DFT results

Q: What does DFT-PBEsol give for MnFe2CoB2 (Cmm2, no. 35) (remark: another spin order may be lower)?
A: The total magnetic moment per formula unit is 4.73 μB.

Task: estimate the DFT-r2SCAN result for Na2SeO4 (Fddd, no. 70).
Answer: net moment per formula unit 0.00 μB